Calculated properties

We ran r2SCAN+rVV10 on Li(110)/Zr-ended orthorhombic perovskite-type SrZrO<sub>3</sub>(101) (remark: this method failed a lab check: a work of adhesion's change between two substrates) and found that its interfacial work of separation is 1.13 J m⁻², its min(W<sub>sep</sub>, 2γ_metal) is 1.10 J m⁻² and its equilibrium wetting angle θ<sub>eq</sub> is 0 °.
When cubic Ni<sub>3</sub>Ge(100) on W(100) (Im-3m) is calculated with r2SCAN+rVV10, the interfacial work of separation is 5.87 J m⁻², the minimum distance across the interface d<sub>min</sub> is 2.35 angstrom and the work function difference (Ni<sub>3</sub>Ge minus W) is 0.724 eV.
We ran r2SCAN+rVV10 on rhombohedral RbLaSe<sub>2</sub>(0001) on trigonal Pr<sub>2</sub>O<sub>3</sub>(0001) and found that its interfacial work of separation is 0.178 J m⁻², its minimum distance across the interface d<sub>min</sub> is 3.01 angstrom and its interface dipole (ID) is -0.220 eV.
We ran r2SCAN+rVV10 on P-3m1 SrMg2Sb2(0001) on P63/mmc MoS2(0001) and found that its interfacial work of separation is 0.424 J m⁻², its minimum distance across the interface d<sub>min</sub> is 2.77 angstrom and its interface dipole (ID) is -0.377 eV.
When cubic Pd(100) on tetragonal Gd<sub>2</sub>BiO<sub>2</sub>(001) is calculated with r2SCAN+rVV10, the interfacial work of separation is 3.75 J m⁻², the minimum distance across the interface d<sub>min</sub> is 3.04 angstrom and the work function difference (Pd minus Gd<sub>2</sub>BiO<sub>2</sub>) is 1.21 eV.
We ran r2SCAN+rVV10 on I-42d CuAlSe2(103) on I-42d CuInSe2(103) and found that its interfacial work of separation is 1.50 J m⁻², its closest atomic contact across the interface is 2.40 angstrom and its interfacial dipole step Δ<sub>dip</sub> is 0.00 eV.
When hexagonal La(0001) on monoclinic Lu<sub>2</sub>SiO<sub>5</sub>(11-1), lattice match 2 is calculated with r2SCAN+rVV10 (remark: this method failed a lab check: work of separation), the interfacial work of separation is 1.38 J m⁻².
When cubic ThN(111) on hexagonal Ru<sub>7</sub>B<sub>3</sub>(0001) is calculated with r2SCAN+rVV10, the interfacial work of separation is 4.81 J m⁻², the minimum distance across the interface d<sub>min</sub> is 2.81 angstrom and the work function difference (ThN minus Ru<sub>7</sub>B<sub>3</sub>) is -0.98 eV.
When tetragonal NiSi<sub>3</sub>P<sub>4</sub>(102) on tetragonal HfO<sub>2</sub>(100) is calculated with r2SCAN+rVV10, the interfacial work of separation is 1.55 J m⁻², the minimum distance across the interface d<sub>min</sub> is 1.67 angstrom and the interface dipole (ID) is 3.15 eV.
When P42/mnm TiO2(100) on Pm-3m Mg3NF3(100) is calculated with r2SCAN+rVV10, the interfacial work of separation is 1.04 J m⁻², the minimum distance across the interface d<sub>min</sub> is 1.92 angstrom and the interface dipole (ID) is 1.84 eV.
We ran r2SCAN+rVV10 on Fm-3m HfO2(111) on R-3m KLaO2(0001) and found that its interfacial work of separation is 0.32 J m⁻², its minimum distance across the interface d<sub>min</sub> is 2.89 angstrom and its interface dipole (ID) is 0.78 eV.
We ran r2SCAN+rVV10 on tetragonal XeIF<sub>7</sub>(110) on cubic Si(100), lattice match 2 and found that its interfacial work of separation is 2.90 J m⁻², its minimum distance across the interface d<sub>min</sub> is 1.60 angstrom and its interface dipole (ID) is 1.43 eV.
When rhombohedral Ca<sub>2</sub>Pt<sub>3</sub>O<sub>8</sub>(0001) on cubic ZrO<sub>2</sub>(111) is calculated with r2SCAN+rVV10, the interfacial work of separation is 0.51 J m⁻², the minimum distance across the interface d<sub>min</sub> is 2.38 angstrom and the interface dipole (ID) is -0.48 eV.
We ran r2SCAN+rVV10 on cubic KI(100) on cubic Si(110), lattice match 2 and found that its interfacial work of separation is 0.230 J m⁻², its minimum distance across the interface d<sub>min</sub> is 2.63 angstrom and its interface dipole (ID) is -1.24 eV.
We ran r2SCAN+rVV10 on orthorhombic PtSi(011) on cubic LaRu<sub>2</sub>(100) and found that its interfacial work of separation is 3.30 J m⁻², its minimum distance across the interface d<sub>min</sub> is 2.31 angstrom and its work function difference (PtSi minus LaRu<sub>2</sub>) is 2.42 eV.
When orthorhombic TiGe<sub>2</sub>(111) on hexagonal Os(0001) is calculated with r2SCAN+rVV10, the interfacial work of separation is 3.48 J m⁻², the minimum distance across the interface d<sub>min</sub> is 2.39 angstrom and the work function difference (TiGe<sub>2</sub> minus Os) is -1.01 eV.
We ran r2SCAN+rVV10 on P4/nmm CuMnAs(110) on 4H SiC(0001)A (remark: this method failed a lab check: work of separation) and found that its interfacial work of separation is 2.66 J m⁻².
When cubic AlSb(110) on rhombohedral RbHoS<sub>2</sub>(10-14) is calculated with r2SCAN+rVV10, the interfacial work of separation is 0.50 J m⁻², the minimum distance across the interface d<sub>min</sub> is 2.36 angstrom and the interface dipole (ID) is 1.53 eV.
When trigonal Ag<sub>2</sub>BaS<sub>2</sub>(0001) on rhombohedral KDyS<sub>2</sub>(10-11), lattice match 3 is calculated with r2SCAN+rVV10, the interfacial work of separation is 0.589 J m⁻², the minimum distance across the interface d<sub>min</sub> is 2.39 angstrom and the interface dipole (ID) is 1.72 eV.
When cubic HoAs(100) on cubic BAs(110) is calculated with r2SCAN+rVV10 (remark: this method failed a lab check: work of separation), the interfacial work of separation is 0.54 J m⁻².
We ran r2SCAN+rVV10 on Fm-3m Pd(110) on Pbcn Mo2C(101) and found that its interfacial work of separation is 4.53 J m⁻², its minimum distance across the interface d<sub>min</sub> is 2.16 angstrom and its work function difference (Pd minus Mo<sub>2</sub>C) is 0.84 eV.
We ran r2SCAN+rVV10 on cubic FeCo(110) on cubic BAs(110) (remark: this method failed a lab check: work of separation) and found that its interfacial work of separation is 2.86 J m⁻².
When P63mc CdS(11-20) on I4/mmm Ba2HfS4(001) is calculated with r2SCAN+rVV10, the interfacial work of separation is 0.868 J m⁻², the minimum distance across the interface d<sub>min</sub> is 2.64 angstrom and the interface dipole (ID) is 2.11 eV.
We ran r2SCAN+rVV10 on Ni(111)/C(001) (diamond type) (remark: this method failed its lab check) and found that its interfacial work of separation is 4.03 J m⁻², its min(W<sub>sep</sub>, 2γ_metal) is 4.03 J m⁻² and its equilibrium wetting angle θ<sub>eq</sub> is 51 °. In experiments on Ni on C (graphite), the work of adhesion is 2.63 J/m² (1823 K, liquid metal, contact angle).